rhombohedral lanthanum aluminate, interstitial hydrogen atom adjacent to a lanthanum vacancy | HSE06 (remark: the host may rearrange around v_La–H_i(0)) | binding energy (positive if they attract) (between neutral defects) 6.59 eV
alpha-alumina in R-3c, no. 167, aluminum-site germanium adjacent to aluminum-site carbon | r²SCAN (remark: C_Al–Ge_Al(-4) can rearrange into a lower defect; C_Al–Ge_Al(-4) has rearranged away from the named sites; the host may rearrange around C_Al–Ge_Al(-4); C_Al–Ge_Al(-4) may not be converged; the host may rearrange around C_Al(-3)) | binding energy (positive if they attract) (C_Al(-3) + Ge_Al(-1) → C_Al–Ge_Al(-4)) 1.12 eV
monoclinic hafnium oxide in P2_1/c, no. 14, interstitial nitrogen atom adjacent to hafnium-site niobium | r²SCAN (remark: Nb_Hf–N_i can rearrange into a lower defect; N_i can rearrange into a lower defect) | binding energy (positive if they attract) (Nb_Hf(+1) + N_i(+3) → Nb_Hf–N_i(+4)) -0.28 eV | binding energy (positive if they attract) (Nb_Hf(+1) + N_i(+2) → Nb_Hf–N_i(+3)) -0.36 eV | binding energy (positive if they attract) (Nb_Hf(+1) + N_i(+1) → Nb_Hf–N_i(+2)) 0.02 eV | binding energy (positive if they attract) (Nb_Hf(+1) + N_i(-1) → Nb_Hf–N_i(0)) 0.66 eV
gallium nitride (GaN), interstitial fluorine atom adjacent to gallium-site cadmium | HSE06 (remark: Cd_Ga–F_i(+1) can rearrange into a lower defect; Cd_Ga–F_i can rearrange into a lower defect; F_i can rearrange into a lower defect) | binding energy (positive if they attract) (Fermi level at the valence band's top) 0.30 eV
anatase TiO2 in I41/amd, vacancy of O next to interstitial H | r²SCAN | binding energy (positive if they attract) (v_O(+2) + H_i(+1) → v_O–H_i(+3)) -0.09 eV
α-quartz SiO2 in P3221, Mg on Si's site next to interstitial Cu | HSE06 (remark: Mg_Si–Cu_i(+1) can rearrange into a lower defect; Mg_Si–Cu_i can rearrange into a lower defect; the host may rearrange around Mg_Si(0)) | binding energy (positive if they attract) (Mg_Si(0) + Cu_i(+1) → Mg_Si–Cu_i(+1)) 2.93 eV
bixbyite In2O3 in Ia-3, Zn on In's site next to a vacancy of In | HSE06 (remark: the host may rearrange around Zn_In–v_In(0); the host may rearrange around v_In(+1)) | binding energy (positive if they attract) (Zn_In(-1) + v_In(+1) → Zn_In–v_In(0)) 1.35 eV
IGZO (InGaZnO4) in P2/m, no. 10, interstitial hydrogen atom adjacent to gallium-site silicon, an ordered alloy | HSE06 | binding energy (positive if they attract) (Fermi level at the valence band's top) -0.14 eV | binding energy (positive if they attract) (Fermi level at mid-gap) -0.14 eV | binding energy (positive if they attract) (Fermi level at the conduction band's bottom) -0.14 eV | binding energy (positive if they attract) (between neutral defects) -0.14 eV
4H-silicon carbide, carbon vacancy adjacent to silicon-site boron | r²SCAN | binding energy (positive if they attract) (B_Si(-1) + v_C(+2) → B_Si–v_C(+1)) 2.30 eV | binding energy (positive if they attract) (B_Si(-1) + v_C(+1) → B_Si–v_C(0)) 1.77 eV | binding energy (positive if they attract) (B_Si(-1) + v_C(0) → B_Si–v_C(-1)) 0.92 eV
zinc oxide (ZnO), zinc vacancy adjacent to zinc-site sodium | HSE06 (remark: the host may rearrange around Na_Zn–v_Zn(0); a level of Na_Zn may be missing) | binding energy (positive if they attract) (Na_Zn(-1) + v_Zn(+1) → Na_Zn–v_Zn(0)) 1.34 eV
m-zirconia, zirconium vacancy adjacent to zirconium-site germanium | r²SCAN (remark: the host may rearrange around Ge_Zr–v_Zr(0); the host may rearrange around v_Zr(0); v_Zr can rearrange into a lower defect) | binding energy (positive if they attract) (Ge_Zr(0) + v_Zr(0) → Ge_Zr–v_Zr(0)) 0.68 eV
beta-gallium oxide in C2/m, no. 12, oxygen-site sulfur adjacent to oxygen-site carbon | PBE0 (remark: C_O–S_O(+6) may not be converged; the host may rearrange around C_O–S_O(+6)) | binding energy (positive if they attract) (C_O(+4) + S_O(+2) → C_O–S_O(+6)) -1.05 eV